DFT results

rhombohedral Zn₂FeAl₃O₈ (space group R-3m) was studied in r²SCAN+U, where its distance to the next valence band of its spin equals 0.00 eV. Within r²SCAN+rVV10, tetragonal cesium neptunyl(VI) tetrachloride (space group I4/mmm) is found to have a distance to the next valence band of its spin of 0.94 eV and a distance to the valence top of the other spin of 0.89 eV. triclinic CsVSeS₂ (space group P-1) was studied in r²SCAN+rVV10, where its distance to the next valence band of its spin equals 0.26 eV. orthorhombic Na₅NpTe₄ (space group Immm) was studied in r²SCAN+rVV10, where its distance to the next valence band of its spin equals 0.00 eV. rhombohedral MgMnSc₄S₈ (space group R3m) was studied in r²SCAN, where its distance to the next valence band of its spin equals 0.00 eV. trigonal TlCeCoF₆ (space group P-31c) was studied in r²SCAN+U, where its distance to the next valence band of its spin equals 0.00 eV and its distance to the valence top of the other spin equals 1.84 eV. orthorhombic Li₂USe₃ (space group Cmmm) was studied in r²SCAN, where its distance to the next valence band of its spin equals 0.01 eV. Within r²SCAN+U, trigonal AcNiOsO₆ (space group P312) is found to have a distance to the next valence band of its spin of 0.73 eV. trigonal NaSrVF₆ (space group P312) was studied in r²SCAN+U, where its distance to the next valence band of its spin equals 0.00 eV. Within r²SCAN+U, monoclinic Ti₂VO₂(PO₄)₂ (space group P2₁/c) is found to have a distance to the next valence band of its spin of 0.08 eV. Within r²SCAN+U, tetragonal Fr₂TlFeO₄ (space group I-4) is found to have a distance to the next valence band of its spin of 0.02 eV. monoclinic ZnVMoO₄ (space group C2/c) was studied in r²SCAN+U, where its distance to the next valence band of its spin equals 0.22 eV. monoclinic SrCaCrNbO₆ (space group Pc) was studied in r²SCAN+U, where its distance to the next valence band of its spin equals 0.00 eV. ZrTaO4 (space group I41md) was studied in r²SCAN, where its distance to the next valence band of its spin equals 0.05 eV. rhombohedral TlRu(SO₄)₂ (space group R-3) was studied in r²SCAN, where its distance to the next valence band of its spin equals 0.01 eV. Within r²SCAN+U, monoclinic PrMoO₄ (space group C2/c) is found to have a distance to the next valence band of its spin of 0.04 eV. Within r²SCAN+rVV10, orthorhombic LiMnPaSe₄ (space group Imma) is found to have a distance to the next valence band of its spin of 0.00 eV. Within r²SCAN+U, trigonal PbCrNbO₆ (space group P-31c) is found to have a distance to the next valence band of its spin of 0.00 eV. Within r²SCAN+U, tetragonal Fe₂PaVO₈ (space group I-4m2) is found to have a distance to the next valence band of its spin of 0.00 eV. Within r²SCAN+U, cubic MnGeF₆ (space group Fm-3m) is found to have a distance to the next valence band of its spin of 0.37 eV. Within r²SCAN+rVV10, tetragonal HgMnAl₄Se₈ (space group P-4) is found to have a distance to the next valence band of its spin of 0.01 eV. Within r²SCAN+rVV10, monoclinic Tl₃Pu₂SbSe₆ (space group C2/m) is found to have a distance to the next valence band of its spin of 0.02 eV. tetragonal Sr₃CaMn₂O₅S₂ (space group I-4m2) was studied in r²SCAN, where its distance to the next valence band of its spin equals 0.00 eV. monoclinic TiNbO₄ (space group P2₁/c) was studied in r²SCAN+U, where its distance to the next valence band of its spin equals 0.00 eV. CaCm2H8 (space group Immm) was studied in r²SCAN, where its distance to the next valence band of its spin equals 0.96 eV. monoclinic Na₂Cr₂HfS₆ (space group C2/m) was studied in r²SCAN, where its distance to the next valence band of its spin equals 0.00 eV. Within r²SCAN, monoclinic LiCaGdSe₃ (space group C2/m) is found to have a distance to the next valence band of its spin of 0.16 eV. NpI2Cl3 (space group Imm2) was studied in r²SCAN+rVV10, where its distance to the next valence band of its spin equals 0.27 eV. Within r²SCAN+rVV10, monoclinic TcIBr₃ (space group Cc) is found to have a distance to the next valence band of its spin of 0.01 eV. Within r²SCAN+U, CuCdCr4O8 (space group I-4m2) is found to have a distance to the next valence band of its spin of 0.00 eV. rhombohedral Sr₂Eu(PO₄)₂ (space group R-3m) was studied in r²SCAN, where its distance to the next valence band of its spin equals 0.00 eV. monoclinic NaFeCl₃ (space group P2₁/m) was studied in r²SCAN+U+rVV10, where its distance to the next valence band of its spin equals 0.00 eV.